Computed values

- Ni4Sb3Te5(10-11) surface (R3): RPBE (remark: on the Te side of (10−11), next to Ni) RPBE energy barrier for dissociative chemisorption of H2(g) 0.925 eV, DFT-RPBE transition state energy for dissociative chemisorption of H2 0.93 eV